First-principles data

PBEsol+DMFT run on Hf2Ir2CoNiAl2 [P-4m2], +1% uniaxial strain along [100] finished: γ = 22.616 mJ/(mol K²)
PBEsol+DMFT run on O3-LiMoO2, P = 4 GPa finished: γ = 2.468 mJ/(mol K²)
PBEsol+DMFT run on tetragonal Ag1 Ni2 S4 V1 [P-42m], uniaxial [110] strain of +1.2% finished: γ = 65.008 mJ/(mol K²)
PBEsol+DMFT run on tetragonal Co2 Ni1(100) slab [I4/mmm], 4.9 Å thick film finished: γ = 140.31 mJ/(mol K²)
PBEsol+DMFT run on orthorhombic Cr1 Ni6 Rh1 [Fmmm] finished: γ = 44.048 mJ/(mol K²)
PBEsol+DMFT run on orthorhombic Co2 Ga1 Mg2 [Immm], lattice fixed to that of Mg2Pd2Ga finished: γ = 27.685 mJ/(mol K²)
PBEsol+DMFT run on monoclinic Ge1 Mg2 Rh2 [C2/m] finished: γ = 5.280 mJ/(mol K²)
PBEsol+DMFT run on trigonal C3 Cr1 Ta3 W2 [P3m1] finished: γ = 9.756 mJ/(mol K²)
PBEsol+DMFT run on tetragonal Ag1 Ga1 Ni2 [P4/mmm] finished: γ = 3.080 mJ/(mol K²)
PBEsol+DMFT run on tetragonal Ca1 Ni1 Sc2 [P4/mmm] finished: γ = 11.684 mJ/(mol K²)
PBEsol+DMFT run on trigonal Hf4 S1 Se9 V1 [P3m1], lattice fixed to that of Hf4ZrSSe9 finished: γ = 86.55 mJ/(mol K²)
PBEsol+DMFT run on orthorhombic V1 W1(100) slab [Cmmm], 7.7 Å thick film finished: γ = 13.404 mJ/(mol K²)
PBEsol+DMFT run on tetragonal Ca1 Cu2 La2 O6 [I4/mmm] finished: γ = 28.64 mJ/(mol K²)
PBEsol+DMFT run on Nb2MoSe4Te2 [P3m1] finished: γ = 17.883 mJ/(mol K²)
PBEsol+DMFT run on hexagonal As1 Ti1 W1 [P-62m] finished: γ = 2.421 mJ/(mol K²)
PBEsol+DMFT run on tetragonal Co2 Ga2 Y1 [I4/mmm] finished: γ = 7.655 mJ/(mol K²)
PBEsol+DMFT run on monoclinic Ge1 Ni3 Se4 [Pc] finished: γ = 25.032 mJ/(mol K²)
PBEsol+DMFT run on tetragonal Ir1 Ni2(001) slab [I4/mmm], 5.1 Å thick film finished: γ = 25.797 mJ/(mol K²)
PBEsol+DMFT run on cubic Au1 Ni3 Se1 [Pm-3m] finished: γ = 65.65 mJ/(mol K²)
PBEsol+DMFT run on Pt3 Zn2, (0001) film, approx. thickness: 11 Å, orientation: {111} (parent cubic basis), substitution: Rh for outermost Pt finished: γ = 14.365 mJ/(mol K²)
PBEsol+DMFT run on orthorhombic C1 N3 Nb2 Zr2 [Cmmm] finished: γ = 7.664 mJ/(mol K²)
PBEsol+DMFT run on tetragonal In5 Ni1 Y1 [P4/mmm] finished: γ = 9.226 mJ/(mol K²)
PBEsol+DMFT run on MoMnFeAl [F-43m] finished: γ = 2.672 mJ/(mol K²)
PBEsol+DMFT run on cubic ordered Ba0.5Sr0.5NbO3 [Fm-3m], P = 7.5 GPa finished: γ = 3.840 mJ/(mol K²)
PBEsol+DMFT run on tetragonal O6 Pb2 Ru1 Ta1 [P4/mmm], (110)-plane biaxial strain: -2% finished: γ = 23.64 mJ/(mol K²)
PBEsol+DMFT run on orthorhombic Co2 Si2 W1 [Fmmm] finished: γ = 10.295 mJ/(mol K²)
PBEsol+DMFT run on cubic Ag2 Al1 Ti1 [Fm-3m], lattice fixed to that of TiCu2Al finished: γ = 5.520 mJ/(mol K²)
PBEsol+DMFT run on NiMn [Pmmn] finished: γ = 15.166 mJ/(mol K²) [expt.: NiMn (L1_0, P4/mmm): Sommerfeld coefficient = 0.62 mJ/(mol K²) (low-temperature specific heat)]
PBEsol+DMFT run on ZrNi7 [P-6m2], on the lattice of NbNi7 finished: γ = 55.240 mJ/(mol K²)
PBEsol+DMFT run on cubic Co4 Hf1 V3 [Im-3m] finished: γ = 105.20 mJ/(mol K²)
PBEsol+DMFT run on HfZrTi2N4 [R-3m], (11-20) surface, 6.2 Å film finished: γ = 12.776 mJ/(mol K²)
PBEsol+DMFT run on orthorhombic C1 Cr1 N2 V2 [Fmmm], (001)-plane biaxial strain: -1% finished: γ = 19.386 mJ/(mol K²)